At the r2SCAN level, the 99Ru Mössbauer spectrum of Ba4Ru3NbO12 in R-3m shows a mean isomer shift against Ru metal of -0.35 mm/s.
According to r2SCAN, the Mössbauer signal from 99Ru nuclei in GaNb2Ru3 in No. 123 has a mean isomer shift against Ru metal of -0.19 mm/s.
At the r2SCAN level, the 99Ru Mössbauer spectrum of Ta5Ru6Sb in Immm shows a mean isomer shift against Ru metal of -0.14 mm/s.
At the r2SCAN level, the Mössbauer signal from 99Ru nuclei in InRu3Ta2 in No. 123 shows a mean isomer shift against Ru metal of -0.25 mm/s.